Calculated properties

formula & symmetry & system & functional & remark & optical absorption edge taken at α = 1 μm⁻¹ [eV] \\
\hline
Li2 Mg1 Si1 Te4 & I-4 & gap: HSE06, wavelength: 248, thickness: 500 & r²SCAN with independent particles and HSE06's gap, where absorption reaches 1 per μm & by direct transitions alone, 0.33 eV above the indirect gap & 2.90 \\